DFT results

Crystal  Space group  Method  Remark  Formation energy from the elements [eV/atom]
Ti2ZrSe4Te2  P-3m1  LDA  doubtful: it includes the strain energy of another functional's geometry  -1.10